GGA-PBEsol gives F6MoPb [R-3m] a formation energy of -2.36 eV/atom.

rVV10 predicts that MoSe4Sn [C2/m] has a formation energy of -0.29 eV/atom.

r²SCAN+U predicts that CrF4In [C2/c] has a formation energy of -2.66 eV/atom.

r²SCAN predicts that Ge2IrNi5 [Pbam] has a formation energy of -0.21 eV/atom.